DFT results

Within DFT-r2SCAN, a (110)-oriented ordered Al2CSe0.5S0.5 surface (I-4) is found to have an E_surf of 1.53 J/m^2.

a (011)-oriented Ti5ON4 surface (Immm) was studied in DFT-r2SCAN, where its E_surf equals 1.59 J/m^2.